Calculated properties

1. CoGa14AlO24 in P1: r²SCAN unit cell volume 412.8 Å³, number of formula units Z 1